DFT results

formula & symmetry & case & functional & remark & result \\
\hline
Na$_{2}$CoTeO$_{6}$ & Cc & - & r2SCAN+U & - & electron density of states mass 14 m_e; effective density of conduction states at 300 K 1.3e+21 per cm³; distance to the next conduction band of its spin 0.00 eV; hole mass 26 m_e; hole density of states mass 17 m_e; effective density of valence states at 300 K 1.7e+21 per cm³ \\
MnMoFe$_{2}$As$_{4}$ & Pm & - & HISS & - & calculated band gap 0.00 eV \\
MgIr$_{2}$Ga$_{2}$ & P4/mbm & at 1.5 GPa & SCAN & - & density of states within about 0.2 eV of the Fermi level 0.235 states/eV per atom \\
amorphous Ti0.9La0.1O1.95 on GaN & - & - & r2SCAN with hybrid band edges & a learned potential made the glass & hole barrier 0.884 eV \\